Computed values

Al4Co3Cu (space group P4/mmm) by r2SCAN => average QTAIM charge of Co -2.12 e, average QTAIM charge of Cu -1.31 e, average QTAIM charge of Al 1.92 e
Fe4Ni (space group Fmmm) by r2SCAN => average QTAIM charge of Fe 0.07 e, average QTAIM charge of Ni -0.27 e
Ga3Mg5 (space group Fmmm) by r2SCAN => average QTAIM charge of Mg 1.38 e, average QTAIM charge of Ga -2.30 e
C9H9NO3S (space group P-1) by r2SCAN+rVV10 => average QTAIM charge of C 0.16 e, average QTAIM charge of H 0.09 e, average QTAIM charge of O -1.31 e, average QTAIM charge of N -1.42 e, average QTAIM charge of S 3.11 e
Rb2NaTiOF5 (space group I4mm) by r2SCAN => average QTAIM charge of Rb 0.90 e, average QTAIM charge of Na 0.90 e, average QTAIM charge of Ti 2.39 e, average QTAIM charge of O -1.10 e, average QTAIM charge of F -0.80 e
NdS2 (space group P21/c) by r2SCAN => average QTAIM charge of Nd 1.96 e, average QTAIM charge of S -0.98 e
Au4Ba3Pt2 (space group C2/m) by r2SCAN => average QTAIM charge of Ba 1.39 e, average QTAIM charge of Pt -0.85 e, average QTAIM charge of Au -0.61 e
CaLa2Pt2 (space group P4/mbm) by r2SCAN => average QTAIM charge of La 1.36 e, average QTAIM charge of Pt -1.84 e